Hf3ZrCo2 (Pmc21) by DFT (r2SCAN) => electrons per atom (filled shells, Hf 5d) 3.1, band centre from the Fermi level (filled shells, Hf 5d) -2.10 eV, electrons per atom (filled shells, Zr 4d) 3.1, band centre from the Fermi level (filled shells, Zr 4d) -2.03 eV, electrons per atom (filled shells, Co 3d) 7.9, band centre from the Fermi level (filled shells, Co 3d) -1.93 eV
trigonal CaMg2N2(0001) with an orthorhombic Sr3P4(010) overlayer by r²SCAN+rVV10 => work of separation 0.640 J/m², shortest distance across 2.59 Å, interface dipole -0.0282 eV
Hf4VS6Se4 (P3m1), in the Hf4ZrS6Se4 lattice by r²SCAN+D3(BJ)-ATM => magnetic moment 0.1 μB per atom
Ge0.9375Si0.0625/Ge0.78125Si0.21875, strained to Si (001) by HSE06 + SOC => electron barrier from the first layer into the second -0.0744 eV, hole barrier from the first layer into the second 0.165 eV, computed first layer's gap 0.498 eV, computed second layer's gap 0.590 eV
RbTl2Ni2F7 (I4/mmm) by r²SCAN+U => electron density of states mass 2.9 m_e, effective density of conduction states at 300 K 1.3e+20 per cm³, distance to the next conduction band of its spin 0.00 eV, hole mass 2.0 m_e, hole density of states mass 5.9 m_e, effective density of valence states at 300 K 3.6e+20 per cm³
TiNiAl2 (Cmcm), (001) surface, 9.4 Å film by r²SCAN+rVV10 => surface energy 2.5 J/m²
TiFeNiGa (F-43m) by DFT (r2SCAN) => electrons per atom (filled shells, Ti 3d) 2.9, band centre from the Fermi level (filled shells, Ti 3d) -2.23 eV, electrons per atom (filled shells, Fe 3d) 6.9, band centre from the Fermi level (filled shells, Fe 3d) -1.72 eV, electrons per atom (filled shells, Ni 3d) 8.8, band centre from the Fermi level (filled shells, Ni 3d) -2.50 eV
NiAgIn4 (P4/nbm), (1+1) SL by SevenNet-0 (machine-learned potential) (remark: doubtful: it relaxed to a cell whose proportions differ from the given one's by over 8%) => shear modulus (Hill average) 9.14 GPa, Young's modulus (Hill average) 26.06 GPa, Poisson's ratio (Hill average) 0.426, longitudinal speed of sound in a polycrystal 2.943 km/s, transverse speed of sound in a polycrystal 1.055 km/s, elastic Debye temperature 129.1 K
FePdPt2 (P4/mmm), +0.75% strain applied along the [110] axis by hybrid DFT (HSE06) => density of states within about 0.2 eV of the Fermi level 0.415 states/eV per atom, largest spin moment on one atom 3.836 μB, energy relative to the unstrained cell 0.728 meV/atom, uniaxial stress, positive in tension 1.922 GPa
Pnma Sb2S3(100) on F-43m SiGe(110) by r²SCAN+rVV10 => work of separation 0.98 J/m², shortest distance across 2.17 Å, interface dipole -0.60 eV
BaSrCeCrO6 (P1) by r²SCAN+U => field gradient Vzz (Ba) -2.90 ×10²¹ V/m², field gradient's asymmetry (Ba) 0.33, quadrupole coupling size (Ba) 16.5 MHz, highest NQR line (Ba) 8.42 MHz, field gradient Vzz (Sr) -2.04 ×10²¹ V/m², field gradient's asymmetry (Sr) 0.40
NaLaTi2O6 (P4/mmm) by DFT-PBEsol (remark: doubtful) => electron effective mass 0.60 electron masses